Calculated properties

r²SCAN gives triclinic CoY₃Zn (space group P1̄) a bulk modulus of 51 GPa.

r2SCAN+rVV10 predicts that monoclinic CeRb₂S₆Sc₂ (space group C2/m) has a nearest neighbours (Sc–S) of 2.61 Å, a nearest neighbours (Ce–S) of 2.71 Å and a nearest neighbours (Rb–S) of 3.27 Å.

PBEsol predicts that trigonal AgSe₂Y (space group P3̄m1) has an elastic Debye temperature of 218.9 K.

r2SCAN + spin-orbit coupling gives electrons in CaGaN (space group P4/nmm) (remark: The undoped crystal's own electrons and holes change the coefficient by 10 μV/K or more up to 10²¹ per cm³ at 300 K, up to 10²¹ at 600 K and up to 10²¹ at 900 K, and the second set's often at heavier doping and lower temperature too. Those values hang on the overlap, and on giving electrons and holes the same relaxation time. r2SCAN can close a real gap. HSE06 gives these bands no gap) a Seebeck coefficient at 900 K (doping 1e+18 per cm³) of -17 μV/K, a Seebeck coefficient at 900 K (doping 1e+19 per cm³) of -17 μV/K, a Seebeck coefficient at 900 K (doping 1e+20 per cm³) of -16 μV/K and a Seebeck coefficient at 900 K (doping 1e+21 per cm³) of -15 μV/K.

HSEsol gives orthorhombic AsCuNa₂ (space group Cmcm) a magnetic moment of 0.00 μB per atom.

r²SCAN gives orthorhombic EuSn (space group Cmcm) a log moment slope with log volume of -0.01 and a hydrostatic bulk modulus of 39.8 GPa.

r2SCAN+rVV10 gives monoclinic C₁₈H₁₈N₂S₂ (space group Cc) an electron mass (along b) of 2.0 m_e and an electron mass (along c) of 2.4 m_e.

r²SCAN gives orthorhombic Al₂Ti (space group Immm) a density of 3.50 g/cm³, an energy above competing phases of 270 meV/atom, a cohesive energy of 4.16 eV/atom and a states at Fermi level of 0.83 per eV per atom. In the lab, Al2Ti (I41/amd) shows a density of 3.512 g/cm³ (X-ray density).

MACE-MPA-0 (machine-learned potential) predicts that hexagonal Cu₂Nb (space group P6/mmm) has a lowest optical phonon at the zone centre (negative if imaginary) of 72.20 cm⁻¹.

r2SCAN with HSE06 band edges predicts that a film of crystalline NbVC₂ on a-Al₂O₃, with 2 O/nm² at the interface (remark: a learned potential made the glass; doubtful) has a hole barrier of 2.97 eV.

r2SCAN+rVV10 gives monoclinic S₁₁Sc₇Zr₂ (space group C2/m) a shear modulus of 61 GPa and a Young's modulus of 151 GPa.

HSE06 gives cubic Fr₂H₆Pd (space group Fm3̄m) a computed least direct gap of 4.39 eV, a computed band gap with spin-orbit coupling of 4.28 eV and a computed least direct gap with spin-orbit coupling of 4.28 eV.

r²SCAN predicts that tetragonal Ag₂Ga₂Sr (space group P4/nmm) has an interband ε2 (3 eV) of 4.0 and an interband ε2 (5 eV) of 4.4.

r²SCAN gives LaPdPtGe2 (space group P4/nmm) an electrons per atom (filled shells, Pt 5d) of 8.9, a band centre from the Fermi level (filled shells, Pt 5d) of -4.12 eV, an electrons per atom (filled shells, Ge 4s) of 1.4, a band centre from the Fermi level (filled shells, Ge 4s) of -9.00 eV, an electrons per atom (filled shells, Ge 4p) of 2.8 and a band centre from the Fermi level (filled shells, Ge 4p) of -3.42 eV.

r²SCAN predicts that orthorhombic RhSn (space group Pnma) has an elastic constant (C44) of 37.4 GPa, an elastic constant (C55) of 81.7 GPa and an elastic constant (C66) of 101 GPa.

HSE06 predicts that a niobium-on-zirconium substitution in 1T-S₂Zr (space group P3̄m1) has an emission width at 300 K (hole capture at charge 0) of 0.35 eV.